K3RhO3 (P-1); DFT-r2SCAN; principal component of the electric field gradient at the rhodium site -42.4 ×10²¹ V/m²; EFG asymmetry parameter η at the Rh site 0.15
Ta2NbTe6 (C2/m); r2SCAN+rVV10; principal component of the electric field gradient at the tantalum site -14.1 ×10²¹ V/m²; EFG asymmetry parameter η at the Ta site 0.91; modulus of the tantalum nuclear quadrupole coupling e²Qq/h 1078 MHz; Ta NQR frequency ν$_{NQR}$ (highest line) 211 MHz; principal component of the electric field gradient at the niobium site 6.03 ×10²¹ V/m²; EFG asymmetry parameter η at the Nb site 0.95
AlI$_{3}$ (P2$_{1}$/c); r2SCAN+rVV10; principal component of the electric field gradient at the aluminum site -2.91 ×10²¹ V/m²; EFG asymmetry parameter η at the Al site 0.63; modulus of the aluminum nuclear quadrupole coupling e²Qq/h 10.3 MHz; Al NQR frequency ν$_{NQR}$ (highest line) 2.90 MHz
CrMn$_{4}$Rh$_{10}$Ga$_{5}$ (R$\bar{3}$m); DFT-r2SCAN; principal component of the electric field gradient at the chromium site -0.51 ×10²¹ V/m²; EFG asymmetry parameter η at the Cr site 0.00; modulus of the chromium nuclear quadrupole coupling e²Qq/h 1.86 MHz; Cr NQR frequency ν$_{NQR}$ (highest line) 0.929 MHz
Zr2Au (I4/mmm); DFT-r2SCAN; principal component of the electric field gradient at the zirconium site 0.42 ×10²¹ V/m²; EFG asymmetry parameter η at the Zr site 0.00; modulus of the zirconium nuclear quadrupole coupling e²Qq/h 1.77 MHz; Zr NQR frequency ν$_{NQR}$ (highest line) 0.530 MHz
CuTaO3 (R-3); DFT-r2SCAN; principal component of the electric field gradient at the copper site 4.33 ×10²¹ V/m²; EFG asymmetry parameter η at the Cu site 0.00; modulus of the copper nuclear quadrupole coupling e²Qq/h 23.0 MHz; Cu NQR frequency ν$_{NQR}$ (highest line) 11.5 MHz; principal component of the electric field gradient at the tantalum site 16.2 ×10²¹ V/m²; EFG asymmetry parameter η at the Ta site 0.00
RbMgScTe$_{3}$ (P2$_{1}$/m); r2SCAN+rVV10; principal component of the electric field gradient at the rubidium site -1.07 ×10²¹ V/m²; EFG asymmetry parameter η at the Rb site 0.09; modulus of the rubidium nuclear quadrupole coupling e²Qq/h 3.44 MHz; Rb NQR frequency ν$_{NQR}$ (highest line) 1.72 MHz; principal component of the electric field gradient at the magnesium site -0.69 ×10²¹ V/m²; EFG asymmetry parameter η at the Mg site 0.57
TlEu$_{2}$S$_{3}$ (P$\bar{3}$m1); r2SCAN+rVV10; principal component of the electric field gradient at the thallium site -5.94 ×10²¹ V/m²; EFG asymmetry parameter η at the Tl site 0.00
Ti$_{2}$RhAu (P4/mmm); DFT-r2SCAN; principal component of the electric field gradient at the titanium site 0.48 ×10²¹ V/m²; EFG asymmetry parameter η at the Ti site 0.23; modulus of the titanium nuclear quadrupole coupling e²Qq/h 2.84 MHz; Ti NQR frequency ν$_{NQR}$ (highest line) 0.606 MHz; principal component of the electric field gradient at the rhodium site -0.94 ×10²¹ V/m²; EFG asymmetry parameter η at the Rh site 0.00
CaAu$_{8}$Sn$_{2}$ (Immm); DFT-r2SCAN; principal component of the electric field gradient at the calcium site 1.08 ×10²¹ V/m²; EFG asymmetry parameter η at the Ca site 0.29; modulus of the calcium nuclear quadrupole coupling e²Qq/h 1.06 MHz; Ca NQR frequency ν$_{NQR}$ (highest line) 0.226 MHz; principal component of the electric field gradient at the tin site 5.28 ×10²¹ V/m²; EFG asymmetry parameter η at the Sn site 0.42
K$_{2}$PbZn$_{2}$S$_{4}$ (C2/m); r2SCAN+rVV10; principal component of the electric field gradient at the zinc site -4.34 ×10²¹ V/m²; EFG asymmetry parameter η at the Zn site 0.46; modulus of the zinc nuclear quadrupole coupling e²Qq/h 12.8 MHz; Zn NQR frequency ν$_{NQR}$ (highest line) 3.70 MHz
SrMgCu$_{2}$Si$_{2}$ (P$\bar{3}$m1); DFT-r2SCAN; principal component of the electric field gradient at the silicon site 3.40 ×10²¹ V/m²; EFG asymmetry parameter η at the Si site 0.00
PbHfSi$_{2}$O$_{7}$ (C2); DFT-r2SCAN; principal component of the electric field gradient at the silicon site 2.14 ×10²¹ V/m²; EFG asymmetry parameter η at the Si site 0.93
PdPtCu4 (F-43m); DFT-r2SCAN; principal component of the electric field gradient at the palladium site 0.00 ×10²¹ V/m²; principal component of the electric field gradient at the platinum site 0.00 ×10²¹ V/m²; principal component of the electric field gradient at the copper site 1.45 ×10²¹ V/m²; EFG asymmetry parameter η at the Cu site 0.00; modulus of the copper nuclear quadrupole coupling e²Qq/h 7.71 MHz; Cu NQR frequency ν$_{NQR}$ (highest line) 3.85 MHz
C4H11NO2S (Pmn21); r2SCAN+rVV10; principal component of the electric field gradient at the oxygen site 12.2 ×10²¹ V/m²; EFG asymmetry parameter η at the O site 0.14; modulus of the oxygen nuclear quadrupole coupling e²Qq/h 7.56 MHz; O NQR frequency ν$_{NQR}$ (highest line) 2.26 MHz; principal component of the electric field gradient at the nitrogen site -8.81 ×10²¹ V/m²; EFG asymmetry parameter η at the N site 0.42
RbKPdH$_{2}$ (I4mm); DFT-r2SCAN; principal component of the electric field gradient at the rubidium site 4.81 ×10²¹ V/m²; EFG asymmetry parameter η at the Rb site 0.00; modulus of the rubidium nuclear quadrupole coupling e²Qq/h 15.5 MHz; Rb NQR frequency ν$_{NQR}$ (highest line) 7.76 MHz; principal component of the electric field gradient at the potassium site 2.22 ×10²¹ V/m²; EFG asymmetry parameter η at the K site 0.00